Calculated properties

monoclinic GaCd₂AgSe₂S₂ (Cm) (temperature: 300 K) was studied in r²SCAN+rVV10, where its median free path (heat carriers) equals 8.9 nm, its median speed (heat carriers) equals 1.4 km/s and its median lifetime (heat carriers) equals 7.4 ps. Within DFT (r2SCAN), triclinic ordered Hf₀.₈₇₅Zr₀.₁₂₅O₂ (P1) (temperature: 300 K) is found to have a median free path (heat carriers) of 62 nm, a median speed (heat carriers) of 3.1 km/s and a median lifetime (heat carriers) of 17 ps. tetragonal Zr₅Te₄ (I4/m) (temperature: 300 K) was studied in DFT (r2SCAN), where its median free path (heat carriers) equals 42 nm, its median speed (heat carriers) equals 2.1 km/s and its median lifetime (heat carriers) equals 20 ps. Within DFT (r2SCAN), cubic BaSnO3 (Pm-3m) (at 300 K) is found to have a median free path (heat carriers) of 16 nm, a median speed (heat carriers) of 3.3 km/s and a median lifetime (heat carriers) of 6.6 ps. monoclinic Hf₂RbBr₉ (P2/c) (temperature: 300 K) was studied in r²SCAN+rVV10, where its median free path (heat carriers) equals 7.1 nm, its median speed (heat carriers) equals 1.1 km/s and its median lifetime (heat carriers) equals 6.0 ps. NaCd2Zn2P3 (R-3m) (at 300 K) was studied in DFT (r2SCAN), where its median free path (heat carriers) equals 18 nm, its median speed (heat carriers) equals 2.1 km/s and its median lifetime (heat carriers) equals 7.5 ps. Within r²SCAN+U, NiCrO(PO4) (C2/c) (at 600 K) is found to have a median free path (heat carriers) of 17 nm, a median speed (heat carriers) of 4.0 km/s and a median lifetime (heat carriers) of 4.5 ps. hexagonal BiBa₃N (P6₃/mmc) (temperature: 300 K) was studied in r²SCAN+rVV10, where its median free path (heat carriers) equals 8.8 nm, its median speed (heat carriers) equals 1.8 km/s and its median lifetime (heat carriers) equals 5.9 ps.